Computed values

Calculations on kosmochlor (NaCrSi2O6) (at 600 K) with r2SCAN+U yield an ω at 50% κ_ph accumulation of 90 cm⁻¹ and an ω at 90% κ_ph accumulation of 402 cm⁻¹.
With DFT (r2SCAN), we obtain for Y2AgAuO4 (P-6m2, No. 187) (at 300 K) an ω at 50% κ_ph accumulation of 47 cm⁻¹ and an ω at 90% κ_ph accumulation of 184 cm⁻¹.
Calculations on 12R-Cs2NaFeF6 (at 300 K) with r2SCAN+U yield an ω at 50% κ_ph accumulation of 34 cm⁻¹ and an ω at 90% κ_ph accumulation of 87 cm⁻¹.
With DFT (r2SCAN), we obtain for La2AgP2O (C2/m, No. 12) (at 600 K) an ω at 50% κ_ph accumulation of 42 cm⁻¹ and an ω at 90% κ_ph accumulation of 140 cm⁻¹.
With DFT (r2SCAN), we obtain for Li6UO6 (R-3m, No. 166) (at 600 K) an ω at 50% κ_ph accumulation of 66 cm⁻¹ and an ω at 90% κ_ph accumulation of 216 cm⁻¹.
Calculations on LaAgO3 (Pbcm, No. 57) (at 300 K) with DFT (r2SCAN) yield an ω at 50% κ_ph accumulation of 48 cm⁻¹ and an ω at 90% κ_ph accumulation of 126 cm⁻¹.
With DFT (r2SCAN), we obtain for CuCrTeO6 (P4_2nm, No. 102) (at 600 K) an ω at 50% κ_ph accumulation of 96 cm⁻¹ and an ω at 90% κ_ph accumulation of 211 cm⁻¹.
Calculations on IrGe4 (P3_121, No. 152) (at 600 K) with DFT (r2SCAN) yield an ω at 50% κ_ph accumulation of 42 cm⁻¹ and an ω at 90% κ_ph accumulation of 82 cm⁻¹.